Crystal	Space group	Method	Result
Ti3Ni4Si4	Immm	r²SCAN	avg. Bader vol. (Ti) 10.0 Å^3; avg. Bader vol. (Ni) 12.9 Å^3; avg. Bader vol. (Si) 14.8 Å^3
Tb7RhBr12	R-3	r²SCAN+rVV10	avg. Bader vol. (Tb) 18.0 Å^3; avg. Bader vol. (Rh) 34.5 Å^3; avg. Bader vol. (Br) 37.7 Å^3
CdCsPO4	P2_1	r²SCAN	avg. Bader vol. (Cs) 35.8 Å^3; avg. Bader vol. (Cd) 17.2 Å^3; avg. Bader vol. (P) 2.9 Å^3; avg. Bader vol. (O) 16.9 Å^3
C8H8Cl4N4Pt	Cmce	r²SCAN+rVV10	avg. Bader vol. (Pt) 13.6 Å^3; avg. Bader vol. (C) 9.5 Å^3; avg. Bader vol. (N) 14.1 Å^3; avg. Bader vol. (H) 5.3 Å^3; avg. Bader vol. (Cl) 28.5 Å^3
LaCoSi2	Cmcm	r²SCAN	avg. Bader vol. (La) 20.4 Å^3; avg. Bader vol. (Co) 14.7 Å^3; avg. Bader vol. (Si) 18.4 Å^3
AuScS2	C2/c	r²SCAN	avg. Bader vol. (Au) 26.4 Å^3; avg. Bader vol. (Sc) 10.1 Å^3; avg. Bader vol. (S) 25.3 Å^3
Co3Ca5Si4O16	P-1	r²SCAN+U	avg. Bader vol. (Ca) 12.0 Å^3; avg. Bader vol. (Co) 10.0 Å^3; avg. Bader vol. (Si) 2.9 Å^3; avg. Bader vol. (O) 15.7 Å^3
Ga3Re	P4_2/mnm	r²SCAN	avg. Bader vol. (Re) 19.8 Å^3; avg. Bader vol. (Ga) 17.9 Å^3